DFT results

- SbAsP2 in Cm, at 300 K: r2SCAN+rVV10 cutoff frequency for 50% of the phonon heat transport 51 1/cm, cutoff frequency for 90% of the phonon heat transport 119 1/cm
- BaAl4As2O12 in I4/m, at 300 K: r2SCAN cutoff frequency for 50% of the phonon heat transport 79 1/cm, cutoff frequency for 90% of the phonon heat transport 276 1/cm
- MgTa₂S₄ in #44, evaluated at temperature T = 600 K: r2SCAN cutoff frequency for 50% of the phonon heat transport 76 1/cm, cutoff frequency for 90% of the phonon heat transport 125 1/cm
- BaAu₂SnS₄ in #23, evaluated at temperature T = 300 K: r2SCAN+rVV10 cutoff frequency for 50% of the phonon heat transport 27 1/cm, cutoff frequency for 90% of the phonon heat transport 72 1/cm
- AlCrRhO₆ in #102, evaluated at temperature T = 300 K: r2SCAN cutoff frequency for 50% of the phonon heat transport 96 1/cm, cutoff frequency for 90% of the phonon heat transport 218 1/cm
- CaLu2O4 in Fd-3m, at 600 K: r2SCAN cutoff frequency for 50% of the phonon heat transport 47 1/cm, cutoff frequency for 90% of the phonon heat transport 102 1/cm
- BaTm₂NiO₅ in #71, evaluated at temperature T = 300 K: r2SCAN+U cutoff frequency for 50% of the phonon heat transport 65 1/cm, cutoff frequency for 90% of the phonon heat transport 273 1/cm
- PtSn₃S₈ in #166, evaluated at temperature T = 600 K: r2SCAN+rVV10 cutoff frequency for 50% of the phonon heat transport 54 1/cm, cutoff frequency for 90% of the phonon heat transport 119 1/cm
- Cu₄NiSi₂S₇ in #1, evaluated at temperature T = 600 K: r2SCAN cutoff frequency for 50% of the phonon heat transport 36 1/cm, cutoff frequency for 90% of the phonon heat transport 61 1/cm
- MoN2 in P-6m2, at 300 K: r2SCAN cutoff frequency for 50% of the phonon heat transport 139 1/cm, cutoff frequency for 90% of the phonon heat transport 258 1/cm
- Sr₆Te₃SeS₂ in #12, evaluated at temperature T = 300 K: r2SCAN+rVV10 cutoff frequency for 50% of the phonon heat transport 45 1/cm, cutoff frequency for 90% of the phonon heat transport 100 1/cm
- RuAsP in Pmn21, at 300 K: r2SCAN cutoff frequency for 50% of the phonon heat transport 105 1/cm, cutoff frequency for 90% of the phonon heat transport 202 1/cm